DFT results

sulvanite-type Cu3TaS4 (space group P-43m), temperature: 300 by Boltzmann equation in r2SCAN -> κ_l,avg at T = 300 K (r²SCAN) 5.1 W/(m K), lattice thermal conductivity along the least conductive direction at 300 K (BTE, r2SCAN) 5.05 W/(m K), κ_L anisotropy (max/min) at 300 K from the r²SCAN phonon BTE 1.00, mean phonon Γ/ω at 300 K (r2SCAN BTE) 2.4 %, coherence fraction κ_C/(κ_P + κ_C) at 300 K from r2SCAN BTE calculations 2 %
layered LiO₂Rh, temperature: 300 by Boltzmann equation in r2SCAN -> κ_l,avg at T = 300 K (r²SCAN) 6.4 W/(m K), lattice thermal conductivity along the least conductive direction at 300 K (BTE, r2SCAN) 2.86 W/(m K), κ_L anisotropy (max/min) at 300 K from the r²SCAN phonon BTE 2.86, mean phonon Γ/ω at 300 K (r2SCAN BTE) 6.3 %, coherence fraction κ_C/(κ_P + κ_C) at 300 K from r2SCAN BTE calculations 5 %